Calculations on Ti2WAl5 (Pmmm, No. 47) with PBEsol yield a theoretical energy gap of 0.00 eV.